Calculated properties

tetragonal Li2NiN (P4/mmm) / r²SCAN / unit cell volume: 56.64 Å³ / number of formula units Z: 1 / volume per atom: 14.16 Å³
PbFCl-type CaFCl / LDA / unit cell volume: 96.38 Å³ / number of atoms in the cell: 6
InTeS (P21/c) / r²SCAN / unit cell volume (Z = 4): 337.3 Å³
β-sodium bisulfate / MACE-MPA-0+D3(BJ) (machine-learned potential) / unit cell volume (28 atoms): 333.5 Å³ / volume per atom: 11.91 Å³
monoclinic LiScBi2O7 (C2) / LDA / unit cell volume (22 atoms): 290.4 Å³
rhombohedral Mn2Rh2S5 (R3m) / r2SCAN+rVV10 / unit cell volume (hexagonal axes): 3763 Å³ / number of formula units Z: 24
monoclinic BaOCl (C2/m) / PBEsol+D3 / unit cell volume: 273.9 Å³ / number of atoms in the cell: 12
monoclinic AlAsS3 (C2/m) / r2SCAN+rVV10 / unit cell volume (Z = 4): 462.6 Å³ / volume per atom: 23.13 Å³